DFT results

PbB$_2$O$_4$ (P2$_1$/c) | r²SCAN | average volume per atom: 10.6 Å3/atom
Sr$_3$Zn$_2$Sn$_2$ (Immm) | r²SCAN | modulus of rigidity: 25.7 GPa | Young modulus: 62.9 GPa | Poisson's ratio σ: 0.23 | volumetric mass density: 4.83 g/cm^3 | bulk modulus: 37.8 GPa | universal elastic anisotropy index: 0.29
Tl$_3$InNp$_2$S$_6$ (C2/m) | HSE06 | calculated band gap: 0.76 eV
kononovite (NaMg(SO$_4$)F), (110) facet, outermost layer O, subsurface NaSO, from the bulk band edges | r²SCAN | surface electron affinity (EA): 1.77 eV
HfZr3Sn2C2 (P3m1) | r²SCAN | bare Drude plasma energy: 4.82 eV | smallest eigenvalue of the unscreened plasma frequency tensor: 3.22 eV | lowest plasmon energy: 16.95 eV | opaque-surface solar absorptance α$_{sol}$: 46 % | luminous transmittance of a 10 nm thick film: 27 % | spectral width of the hyperbolic regime: 0.00 eV
BiGa$_2$AlO$_6$ (C2/c) | r²SCAN | calculated direct band gap: 3.47 eV | calculated band gap with SOC: 3.13 eV
Mg$_2$Cd$_5$STe$_6$ (R3m), +2.4% biaxial strain parallel to (0001), zero out-of-plane strain | PET-MAD-S 1.6 (machine-learned potential) (remark: without LO-TO splitting) | highest phonon wavenumber at q = 0 (without LO–TO splitting): 346 cm⁻¹
InCrBr$_6$ (C2) | r²SCAN+U+rVV10 | m$_e$*: 10.00 m_0
Pb$_2$SiSe$_4$ (P2$_1$/c) | r²SCAN+rVV10 | ΔE$_{hull}$: 0.0 meV/atom | cohesion energy: 3.73 eV per atom | volumetric mass density: 6.34 g/cm^3 | formation enthalpy with spin-orbit coupling: -0.553 eV per atom
Sr2ScMoO6 (C2/m) | r²SCAN+U | ΔE$_{hull}$: 0.0 meV/atom | volumetric mass density: 5.30 g/cm^3
TmAl3(BO3)4 (R32), at 600 K | r²SCAN | intragrain lattice thermal conductivity along a for a grain size of 100 nm: 4.6 W/(m·K) | lattice thermal conductivity along the b axis within a single 100 nm grain: 4.6 W/(m·K) | phonon thermal conductivity in the c direction inside one 100 nm grain: 4.2 W/(m·K)
TlCaBiO$_4$ (Imma) | r²SCAN shifted to the HSE06 gap | refractive index n$_a$ at 589 nm: 2.31 | refractive index along the b axis at 589 nm: 2.32 | refractive index n in the crystallographic c direction at λ = 589 nm: 2.36